Calculated properties

At the HSE06 level, Zr2AlC in P63/mmc, hexagonal (at the lattice parameters of Ta2AlC) shows an electronic density of states near the Fermi level (within about 0.2 eV) of 0.295 states/eV per atom.

At the r²SCAN level, a (001)-oriented surface of Y2PtSi in P21/m, monoclinic (t_film = 21.9 Å) shows an electronic density of states near the Fermi level (within about 0.2 eV) of 0.346 states/eV per atom.

According to HSE06, Y2Cu2GeSn in P3m1, trigonal has an electronic density of states near the Fermi level (within about 0.2 eV) of 0.111 states/eV per atom.

According to r²SCAN, ScGe2 in Cmcm, orthorhombic ((001) plane strained biaxially by +2%, remaining dimensions unchanged) has an electronic density of states near the Fermi level (within about 0.2 eV) of 0.410 states/eV per atom, a total energy per atom referenced to zero strain of 8.316 meV/atom and a mean biaxial stress (tension positive) of 3.454 GPa.

At the r2SCAN+rVV10 level, Ga2B2N3As in P3m1, trigonal (at a pressure of 4 GPa) shows an electronic density of states near the Fermi level (within about 0.2 eV) of 0.222 states/eV per atom.

At the LDA level, AuPd2In in P4/mmm, tetragonal shows an electronic density of states near the Fermi level (within about 0.2 eV) of 0.192 states/eV per atom and an average v_F of 6.066 10⁵ m/s.

According to r²SCAN, CaScCu2Sn2 in P-3m1, trigonal has an electronic density of states near the Fermi level (within about 0.2 eV) of 0.407 states/eV per atom.

At the r²SCAN level, WAs2 in C2/m, monoclinic ((001) biaxial strain, ε = +0.8%) shows an electronic density of states near the Fermi level (within about 0.2 eV) of 0.385 states/eV per atom, a total energy per atom referenced to zero strain of 1.857 meV/atom and a mean biaxial stress (tension positive) of 2.154 GPa.

At the OFR2 level, ordered Zr0.5Ti0.5W2 in F-43m, cubic shows an electronic density of states near the Fermi level (within about 0.2 eV) of 0.438 states/eV per atom.

According to r²SCAN, a (11-20) film of Sr2LaTe3 (thickness ≈ 9 Å, indexed as {110} in the underlying cubic cell, Ca substituted for the outermost Sr) has an electronic density of states near the Fermi level (within about 0.2 eV) of 0.369 states/eV per atom.

At the HSE03 level, Pd3Ni in I4/mmm, tetragonal (remark: doubtful: the run may have ended in a false, metastable or unconverged electronic or spin state) shows an electronic density of states near the Fermi level (within about 0.2 eV) of 0.658 states/eV per atom, a spin polarization near E_F of -70.91 % and a highest spin moment of any atom of 1.348 Bohr magnetons.

At the PBEsol level, YCo in Cmcm (on the lattice of YGe) shows an electronic density of states near the Fermi level (within about 0.2 eV) of 1.000 states/eV per atom, an average v_F of 2.134 10⁵ m/s, a spin polarization near E_F of -16.60 % and a highest spin moment of any atom of 0.686 Bohr magnetons.

At the r2SCAN+D4 level, a (10-11)-oriented surface of Sr4In2Ga in R-3m, rhombohedral (t_film = 4.8 Å) shows an electronic density of states near the Fermi level (within about 0.2 eV) of 1.486 states/eV per atom.

According to LDA+SOC, CuGeO3 in R3c, rhombohedral has an electronic density of states near the Fermi level (within about 0.2 eV) of 0.494 states/eV per atom, a highest spin moment of any atom of 0.604 Bohr magnetons and a maximum absolute local orbital moment of 0.083 Bohr magnetons.

According to r2SCAN+rVV10, Y4PtTe3 in Cmmm, orthorhombic has an electronic density of states near the Fermi level (within about 0.2 eV) of 0.572 states/eV per atom.

At the r²SCAN level, Ta6InSn in Pm-3 shows an electronic density of states near the Fermi level (within about 0.2 eV) of 1.281 states/eV per atom.